First-principles data

Compound & Space group & Case & Theory & Remark & Result \\
\hline
Ga2TeSe2 & I41md & Te vacancy & r2SCAN+rVV10 with HSE06 band edges & further charges may be stable & unpaired-electron count n$_{unp}$ at a net charge of +2 0.00; unpaired-electron count n$_{unp}$ at a net charge of 0 0.00; unpaired-electron count n$_{unp}$ at a net charge of -1 1; unpaired-electron count n$_{unp}$ at a net charge of -2 0.00 \\
tetragonal Zn$_3$BeS$_4$ & I-42m, #121 & S antisite on the Zn site, site 4d at 0 0.5 0.25 & r2SCAN with HSE06 band edges & - & unpaired-electron count n$_{unp}$ at a net charge of +2 0.00; unpaired-electron count n$_{unp}$ at a net charge of +1 1; unpaired-electron count n$_{unp}$ at a net charge of 0 0.00; unpaired-electron count n$_{unp}$ at a net charge of -1 1; unpaired-electron count n$_{unp}$ at a net charge of -2 0.00 \\
ZnTaO3F & P-1 & Ta on Zn's site & r2SCAN with HSE06 band edges & further charges may be stable & unpaired-electron count n$_{unp}$ at a net charge of +3 0.00; unpaired-electron count n$_{unp}$ at a net charge of +1 0.00; unpaired-electron count n$_{unp}$ at a net charge of 0 1; unpaired-electron count n$_{unp}$ at a net charge of -1 0.00 \\
monoclinic Ca$_5$(BO$_3$)$_3$F & Cm, #8 & Ca-site La, site 4b at 0.23 0.18 0.64 & r2SCAN with HSE06 band edges & further charges may be stable & unpaired-electron count n$_{unp}$ at a net charge of +1 0.00; unpaired-electron count n$_{unp}$ at a net charge of 0 1 \\
MgHf2O5 & Cmcm & Mg on Hf's site & r2SCAN with HSE06 band edges & further charges may be stable & unpaired-electron count n$_{unp}$ at a net charge of 0 0.00; unpaired-electron count n$_{unp}$ at a net charge of -1 1; unpaired-electron count n$_{unp}$ at a net charge of -2 0.00 \\
chalcopyrite AgInS$_2$ & - & In-site Fe & r2SCAN with HSE06 band edges & - & unpaired-electron count n$_{unp}$ at a net charge of 0 5; unpaired-electron count n$_{unp}$ at a net charge of -1 4 \\
tetragonal MgZn$_3$Se$_4$ & I-42m, #121 & interstitial Zn & r2SCAN with HSE06 band edges & further charges may be stable & unpaired-electron count n$_{unp}$ at a net charge of +2 0.00; unpaired-electron count n$_{unp}$ at a net charge of +1 1; unpaired-electron count n$_{unp}$ at a net charge of 0 0.00 \\
tetragonal AgCu$_2$PS$_4$ & I-42m, #121 & interstitial S & r2SCAN with HSE06 band edges & - & unpaired-electron count n$_{unp}$ at a net charge of +1 1; unpaired-electron count n$_{unp}$ at a net charge of 0 0.00; unpaired-electron count n$_{unp}$ at a net charge of -2 0.00 \\
rhombohedral K$_4$Er$_3$ScO$_8$ & R-3m, #166 & Sc monovacancy & r2SCAN with HSE06 band edges & - & unpaired-electron count n$_{unp}$ at a net charge of -2 1; unpaired-electron count n$_{unp}$ at a net charge of -3 0.00 \\
Cu2CdGeTe2S2 & C2 & Ge vacancy & r2SCAN with HSE06 band edges & - & unpaired-electron count n$_{unp}$ at a net charge of +2 0.00; unpaired-electron count n$_{unp}$ at a net charge of +1 1; unpaired-electron count n$_{unp}$ at a net charge of 0 0.00; unpaired-electron count n$_{unp}$ at a net charge of -2 0.00 \\
beta-Ga$_2$O$_3$ & C2/m, #12 & Ga-site Ir, site 4i at 0.34 0 0.19 & r2SCAN with HSE06 band edges & further charges may be stable & unpaired-electron count n$_{unp}$ at a net charge of +2 2; unpaired-electron count n$_{unp}$ at a net charge of +1 1; unpaired-electron count n$_{unp}$ at a net charge of 0 0.00 \\
zircon-type YAsO$_4$ & I4$_1$/amd, #141 & Y antisite on the As site & r2SCAN with HSE06 band edges & - & unpaired-electron count n$_{unp}$ at a net charge of +4 0.00; unpaired-electron count n$_{unp}$ at a net charge of +3 1; unpaired-electron count n$_{unp}$ at a net charge of +2 0.00; unpaired-electron count n$_{unp}$ at a net charge of +1 1; unpaired-electron count n$_{unp}$ at a net charge of 0 0.00; unpaired-electron count n$_{unp}$ at a net charge of -1 1 \\
CaTe2O5 & P21/c & Cl on O's site, site 4e at 0.48 0.61 0.09 & r2SCAN with HSE06 band edges & - & unpaired-electron count n$_{unp}$ at a net charge of +1 0.00; unpaired-electron count n$_{unp}$ at a net charge of 0 1; unpaired-electron count n$_{unp}$ at a net charge of -1 0.00 \\
tetragonal Sc$_2$TeO$_6$ & P4$_2$/mnm, #136 & Sc-site Mn & r2SCAN with HSE06 band edges & - & unpaired-electron count n$_{unp}$ at a net charge of +1 3; unpaired-electron count n$_{unp}$ at a net charge of 0 4; unpaired-electron count n$_{unp}$ at a net charge of -1 5; unpaired-electron count n$_{unp}$ at a net charge of -4 4 \\
β-KBH$_4$ & - & B-site Si & r2SCAN with HSE06 band edges & - & unpaired-electron count n$_{unp}$ at a net charge of +1 0.00; unpaired-electron count n$_{unp}$ at a net charge of 0 1; unpaired-electron count n$_{unp}$ at a net charge of -1 0.00 \\